DFT results

When ordered AlAs0.5P0.5 (space group P2_1/m, No. 11) is calculated with DFT (PBEsol), the unit-cell volume (8 atoms) is 178.9 Å³.
When AgCaF5 (space group P-1, No. 2) is calculated with HSE06 hybrid DFT, the unit-cell volume (Z = 2) is 235.2 Å³ and the volume per atom is 16.80 Å³.
When Ti2TaMo3 (space group Cmmm) is calculated with DFT (PBEsol), the unit-cell volume (12 atoms) is 189.0 Å³.
When Sc8P4Se3S (space group Fmm2, No. 42) is calculated with HSE06 hybrid DFT, the unit-cell volume is 1222 Å³, the number of atoms in the cell is 64 and the volume per atom is 19.09 Å³.
When hexagonal close-packed Rh is calculated with HSE06 hybrid DFT, the unit-cell volume is 27.07 Å³ and the number of atoms in the cell is 2.
When AlMo2WN4 (space group Cm, No. 8) is calculated with DFT (PBE), the unit-cell volume (16 atoms) is 200.4 Å³.
When Zn2MgSSe2 (space group Cm, No. 8) is calculated with WC, the unit-cell volume (12 atoms) is 276.7 Å³ and the volume per atom is 23.06 Å³.
We ran SevenNet-0 (machine-learned potential) on A15 V3Sn (space group Pm-3n) and found that its unit-cell volume is 122.3 Å³ and its number of formula units Z is 2.
We ran r2SCAN+U on MnHgMg6O8 (space group P4/mmm, No. 123) and found that its unit-cell volume (Z = 1) is 167.5 Å³.
When GaCu2BSe2S2 (space group Ama2, No. 40) is calculated with DFT (PBEsol), the unit-cell volume is 560.4 Å³ and the number of atoms in the cell is 32.
When Li3Te (space group Pm-3m, No. 221) is calculated with HISS+SOC, the unit-cell volume (Z = 1) is 72.75 Å³ and the volume per atom is 18.19 Å³.
We ran rigid-ion Morse (force field) on BaTiO3 (space group Amm2) (remark: doubtful) and found that its unit-cell volume is 128.2 Å³ and its number of formula units Z is 2.
When WCaN3 (space group C2/m, No. 12) is calculated with r2SCAN meta-GGA, the unit-cell volume is 289.4 Å³ and the number of formula units Z is 4.
We ran r2SCAN meta-GGA on BiCo5La12 (space group Immm, No. 71) and found that its unit-cell volume (Z = 2) is 1043 Å³.
We ran DFT (PBEsol) on VNb7 (space group P2/m, No. 10) and found that its unit-cell volume is 135.7 Å³, its number of formula units Z is 1 and its volume per atom is 16.96 Å³.
When Ba2O(SO4) (space group C2/m) is calculated with r2SCAN meta-GGA, the unit-cell volume is 565.4 Å³, the number of formula units Z is 4 and the volume per atom is 17.67 Å³.